With r2SCAN, we obtain for Zr2Co3Si4 [Cmce] a σ_abs/V for a small spherical nanoparticle in water at λ = 400–700 nm of 13 μm²/μm³ and a σ_abs/V for a small spherical nanoparticle in water at λ = 700–1350 nm of 5.4 μm²/μm³.
With r2SCAN, we obtain for MnAl [Pmma] a σ_abs/V for a small spherical nanoparticle in water at λ = 400–700 nm of 16 μm²/μm³ and a σ_abs/V for a small spherical nanoparticle in water at λ = 700–1350 nm of 4.2 μm²/μm³.
With r2SCAN, we obtain for Au4Zn [I4/m] a σ_abs/V for a small spherical nanoparticle in water at λ = 400–700 nm of 30 μm²/μm³ and a σ_abs/V for a small spherical nanoparticle in water at λ = 700–1350 nm of 0.81 μm²/μm³.
With r2SCAN, we obtain for CoBiSb [Pmn21] a σ_abs/V for a small spherical nanoparticle in water at λ = 400–700 nm of 7.5 μm²/μm³ and a σ_abs/V for a small spherical nanoparticle in water at λ = 700–1350 nm of 3.0 μm²/μm³.
With r2SCAN, we obtain for Pd4Ge3Si [Pm] a σ_abs/V for a small spherical nanoparticle in water at λ = 400–700 nm of 14 μm²/μm³ and a σ_abs/V for a small spherical nanoparticle in water at λ = 700–1350 nm of 6.2 μm²/μm³.
Calculations on FePtP [P4/nmm] with r2SCAN yield a σ_abs/V for a small spherical nanoparticle in water at λ = 400–700 nm of 13 μm²/μm³ and a σ_abs/V for a small spherical nanoparticle in water at λ = 700–1350 nm of 5.2 μm²/μm³.
With r2SCAN, we obtain for Mg2RuSn [P63/mmc] a σ_abs/V for a small spherical nanoparticle in water at λ = 400–700 nm of 23 μm²/μm³ and a σ_abs/V for a small spherical nanoparticle in water at λ = 700–1350 nm of 7.7 μm²/μm³.
With r2SCAN, we obtain for V6ReOs [P4/mmm] a σ_abs/V for a small spherical nanoparticle in water at λ = 400–700 nm of 9.9 μm²/μm³ and a σ_abs/V for a small spherical nanoparticle in water at λ = 700–1350 nm of 4.2 μm²/μm³.
Calculations on Hf2CrCo3 [R-3m] with r2SCAN yield a σ_abs/V for a small spherical nanoparticle in water at λ = 400–700 nm of 11 μm²/μm³ and a σ_abs/V for a small spherical nanoparticle in water at λ = 700–1350 nm of 3.8 μm²/μm³.
Calculations on Ni12P5 [I4/m] with r2SCAN yield a σ_abs/V for a small spherical nanoparticle in water at λ = 400–700 nm of 19 μm²/μm³ and a σ_abs/V for a small spherical nanoparticle in water at λ = 700–1350 nm of 5.3 μm²/μm³.
Calculations on Cs2Sn2Sb2Te [C2/m] with r²SCAN+rVV10 yield a σ_abs/V for a small spherical nanoparticle in water at λ = 400–700 nm of 13 μm²/μm³ and a σ_abs/V for a small spherical nanoparticle in water at λ = 700–1350 nm of 6.0 μm²/μm³.
Calculations on Sb4As2Se3 [C2/m] with r²SCAN+rVV10 yield a σ_abs/V for a small spherical nanoparticle in water at λ = 400–700 nm of 9.3 μm²/μm³ and a σ_abs/V for a small spherical nanoparticle in water at λ = 700–1350 nm of 2.3 μm²/μm³.
Calculations on Mg3Zn3Al8 [Immm] with r2SCAN yield a σ_abs/V for a small spherical nanoparticle in water at λ = 400–700 nm of 4.9 μm²/μm³ and a σ_abs/V for a small spherical nanoparticle in water at λ = 700–1350 nm of 2.2 μm²/μm³.
Calculations on MnFePd6 [P4/mmm] with r2SCAN yield a σ_abs/V for a small spherical nanoparticle in water at λ = 400–700 nm of 13 μm²/μm³ and a σ_abs/V for a small spherical nanoparticle in water at λ = 700–1350 nm of 3.7 μm²/μm³.
With r2SCAN, we obtain for Ca2Pd3AuSn4 [P-4m2] a σ_abs/V for a small spherical nanoparticle in water at λ = 400–700 nm of 33 μm²/μm³ and a σ_abs/V for a small spherical nanoparticle in water at λ = 700–1350 nm of 4.6 μm²/μm³.
With r2SCAN, we obtain for Mg6Rh5In [Immm] a σ_abs/V for a small spherical nanoparticle in water at λ = 400–700 nm of 24 μm²/μm³ and a σ_abs/V for a small spherical nanoparticle in water at λ = 700–1350 nm of 4.5 μm²/μm³.
With r2SCAN, we obtain for CaRh6Ge3Si [P-6m2] a σ_abs/V for a small spherical nanoparticle in water at λ = 400–700 nm of 15 μm²/μm³ and a σ_abs/V for a small spherical nanoparticle in water at λ = 700–1350 nm of 4.6 μm²/μm³.
Calculations on LiCu2Sn [P63/mmc] with r2SCAN yield a σ_abs/V for a small spherical nanoparticle in water at λ = 400–700 nm of 14 μm²/μm³ and a σ_abs/V for a small spherical nanoparticle in water at λ = 700–1350 nm of 11 μm²/μm³.
Calculations on LaMgRh [Pnma] with r2SCAN yield a σ_abs/V for a small spherical nanoparticle in water at λ = 400–700 nm of 14 μm²/μm³ and a σ_abs/V for a small spherical nanoparticle in water at λ = 700–1350 nm of 6.3 μm²/μm³.
Calculations on NiCu6Ga [I4/mmm] with r2SCAN yield a σ_abs/V for a small spherical nanoparticle in water at λ = 400–700 nm of 23 μm²/μm³ and a σ_abs/V for a small spherical nanoparticle in water at λ = 700–1350 nm of 3.5 μm²/μm³.
With r2SCAN, we obtain for Hf4Ru5Sn [P4/mmm] a σ_abs/V for a small spherical nanoparticle in water at λ = 400–700 nm of 9.5 μm²/μm³ and a σ_abs/V for a small spherical nanoparticle in water at λ = 700–1350 nm of 3.9 μm²/μm³.
Calculations on Ca2GaBi4 [I4/mmm] with r²SCAN+rVV10 yield a σ_abs/V for a small spherical nanoparticle in water at λ = 400–700 nm of 17 μm²/μm³ and a σ_abs/V for a small spherical nanoparticle in water at λ = 700–1350 nm of 2.7 μm²/μm³.
With r2SCAN, we obtain for IrZnBi [I4/mmm] a σ_abs/V for a small spherical nanoparticle in water at λ = 400–700 nm of 12 μm²/μm³ and a σ_abs/V for a small spherical nanoparticle in water at λ = 700–1350 nm of 4.5 μm²/μm³.
Calculations on YCoNi [P-6m2] with r2SCAN yield a σ_abs/V for a small spherical nanoparticle in water at λ = 400–700 nm of 12 μm²/μm³ and a σ_abs/V for a small spherical nanoparticle in water at λ = 700–1350 nm of 3.7 μm²/μm³.